Simulation summary

cubic GaAl₃N₄ [P4̄3m, cubic] by DFT-PBEsol → unit-cell parameter a 4.407 Å
rhombohedral SrSnN₂ [R3̄m, rhombohedral] by HSE06, on the structure from r²SCAN+rVV10 → high-frequency dielectric constant (HSE06) 6.73
orthorhombic LaCuGeTe₃ [Cmcm, orthorhombic] by r²SCAN+rVV10 → density ρ 6.76 g/cm³, energy relative to the most stable decomposition products 85 meV/atom, E_coh 4.10 eV per atom
MoSTe, sheet, +2% uniaxial strain along a shortest lattice vector by DFT-PBE → elastic strain energy 3.670 meV/atom, uniaxial stress (tension positive) 1.803 N/m
ruthenium, at 6 GPa by EAM (force field) (remark: without LO-TO splitting) → top zone-centre optical mode 311 cm⁻¹
tetragonal ThTcRuP₂ [I4̄m2, tetragonal] by DFT-r2SCAN → volume per atom 17 Å3/atom
tetragonal Zr₂ZnGa₃Al₂ [I4mm, tetragonal] by DFT-r2SCAN → net magnetization 0.0 Bohr magnetons per atom
ThPa3Co4Sn4 [P-43m] by DFT-r2SCAN → density ρ 10.43 g/cm³, energy relative to the most stable decomposition products 12 meV/atom, E_coh 5.14 eV per atom, density of states at the Fermi level 0.74 per eV per atom
NaLi3N4 [Cmmm], no spin by DFT-r2SCAN → ΔE_f -0.3 eV per atom
monoclinic AgMnCl₄ [P2₁/c, monoclinic] by r²SCAN+U+rVV10 → maximum on-site magnetic moment 4.26 Bohr magnetons, magnetization 0.35 T, absolute value of the spin polarization at E_F 88 %, E(lowest non-FM order) − E(FM) 22.3 meV per magnetic atom
cubic purple plague [Fm3̄m, cubic], at the lattice parameters of PtAl₂ by DFT-PBEsol → bulk modulus B 147 GPa
hexagonal CsBa₂PBr₂ [P6̄m2, hexagonal] by DFT (LDA) (remark: doubtful) → total (electronic + ionic) dielectric constant 11
AlPS4 [I-4] by time-dependent LDA → position of the main maximum of −Im(1/ε) in TD-DFT 19.5 eV
NaLaNiO4 [P4/nmm] by r²SCAN+rVV10 (remark: the magnetic order is undecided) → net magnetization 0.0 Bohr magnetons per atom
Sb2Te3 [C2/m] by DFT-HSE06 → computed bandgap energy 0.4 eV; vs experimental value: Sb2Te3 (R-3m): band gap 0.3 eV (300 K)
cubic Li₂PdAl [F4̄3m, cubic] by PET-OMAD-S (machine-learned potential) → G_H 30.48 GPa, VRH-averaged elastic modulus E 79.94 GPa, C11 91.57 GPa, C12 60.21 GPa, C44 47.45 GPa, Poisson's ratio (Voigt–Reuss–Hill average) 0.311
aluminum arsenide, -0.75% biaxial strain parallel to (110) by PBEsol on HSE06 bands + SOC → μ_n (directional avg., T = 300 K) 480.5 cm²/Vs, mean μ_e in the strained plane at 300 K 401.3 cm²/Vs, μ_n (300 K, normal to strain plane) 638.8 cm²/Vs, hole mobility at 300 K averaged over x, y and z 251.3 cm²/Vs, 300 K average hole mobility in the plane of the applied strain 320.1 cm²/Vs, μ_h,⊥ (⊥ to strained plane, T = 300 K) 113.8 cm²/Vs; vs experimental value: unstrained AlAs (zincblende, F-43m): electron mobility 280 cm²/(V s) (300 K), hole mobility 100 cm²/(V s)
triclinic NbSe₂Br₂ [P1̄, triclinic], atomically thin sheet, 1-layer-thick film by PBE+D3(BJ) → cleavage energy 0.3 J m-2
cubic barium hexaboride [Pm3̄m, cubic] by PET-OMAD-S (machine-learned potential) → G_H 147.7 GPa, VRH-averaged elastic modulus E 332.2 GPa, C11 387.1 GPa, C12 27.88 GPa, C44 129.5 GPa, Poisson's ratio (Voigt–Reuss–Hill average) 0.125; vs experimental value: Young's modulus 385 GPa (298 K)
tetragonal KIrAs [P4/nmm, tetragonal] by r²SCAN+rVV10 → density ρ 6.08 g/cm³, energy relative to the most stable decomposition products 29 meV/atom, E_coh 4.29 eV per atom, density of states at the Fermi level 0.52 per eV per atom
VCrFeSb3 [R3c] by DFT-r2SCAN → density ρ 7.00 g/cm³, E_coh 3.47 eV per atom, density of states at the Fermi level 0.36 per eV per atom
LiIrPtGa4 [P4/mmm] by DFT-r2SCAN → ΔE_f -0.6 eV per atom
trigonal SrGeTeO₆ [P312, trigonal] by r²SCAN, with polar phonons by Feynman's polaron → Fröhlich polaron mass for electrons 0.732 m0
BaAu4Cd2 [I4/mcm] by DFT-r2SCAN → net magnetization 0.0 Bohr magnetons per atom